magnesium copper arsenide (MgCuAs) (P4/nmm, tetragonal), Cu_Mg center
functional: r2SCAN with HSE06 band edges
(0/-) CTL above the VBM: 0.01 eV
(0/-) CTL below the CBM: 0.22 eV

orthorhombic Sr2ScGaO5, Mg_Ga center
functional: r2SCAN with HSE06 band edges
remark: further charges may be stable
(0/-) CTL above the VBM: 0.71 eV
(0/-) CTL below the CBM: 3.79 eV